monoclinic EuO(OH) was studied in r2SCAN, where its saturation magnetisation μ_0M_s equals 1.48 T.

Sr11(CN2)2N6 [P42/mnm] was studied in r2SCAN, where its electron effective mass in the ab plane equals 0.46 m₀ and its m_e* along c equals 0.55 m₀.

Within r2SCAN, Y2Zn2Al [No. 71] is found to have a hyperbolic window width of 0.00 eV and a mean interband ε″ (800–2500 nm) of 37.

Within r2SCAN, EuCrTeO6 [No. 163] (absolute temperature 300 K) is found to have a κ_L along a of 9.2 W/(m·K), a κ_L along b of 9.2 W/(m·K) and a c-axis lattice thermal conductivity of 7.4 W/(m·K).

TaNi2Ga [Fm-3m] was studied in HSE06 (remark: doubtful: it includes the strain energy of another functional's geometry), where its formation enthalpy equals -0.4 eV/atom.

Within r2SCAN+rVV10, inverse perovskite Sr3GeO [No. 62] is found to have a C11 of 94.6 GPa, a C12 of 20.6 GPa, a C13 of 31.1 GPa, a C22 of 103 GPa, a C23 of 30.2 GPa and a C33 of 99.9 GPa.

Cu2AsO4 [No. 141] was studied in r2SCAN+U, where its interband contribution to ε_2 at 0.5 eV equals 3.3, its interband contribution to ε_2 at 0.75 eV equals 0.04, its interband contribution to ε_2 at 1 eV equals 0.00, its interband contribution to ε_2 at 1.25 eV equals 0.01, its interband contribution to ε_2 at 1.5 eV equals 0.02 and its interband contribution to ε_2 at 2 eV equals 0.15.

Within DD-RSH-CAM, ScAl4As5 [No. 82] is found to have a calculated minimum direct band gap of 2.675 eV.

Within PET-OMAD-S (machine-learned potential), Zr2Si2SeS [No. 99] is found to have a shear modulus (VRH average) of 75.50 GPa, a modulus of elasticity (Hill average) of 186.6 GPa, a maximum phonon frequency at Γ (simulation cell) of 374.1 cm^-1, an alloy formation enthalpy from the P4/nmm parent compounds ZrSiS and ZrSiSe of 11.15 meV/atom, a Poisson's ratio (Hill) of 0.236 and a v_L (polycrystal) of 6.243 km/s.

Within r2SCAN, Sc2AgS [No. 63] is found to have a calculated bandgap energy of 0.0 eV.

Within r2SCAN with HSE06 band edges, Ni(Zn) in melilite-type Ba2ZnGe2O7 is found to have an E_CBM - E(+2/+1) of 4.99 eV, an E(+1/0) - E_VBM of 2.03 eV, an E_CBM - E(+1/0) of 3.01 eV, an E(0/-1) - E_VBM of 4.94 eV and an E_CBM - E(0/-1) of 0.10 eV.

CaPtO3 (011) covered by hexagonal NbN (10-10), coincidence cell 2 was studied in r2SCAN+rVV10, where its minimum interfacial distance equals 1.99 Å and its potential step due to the interface dipole equals -0.208 eV.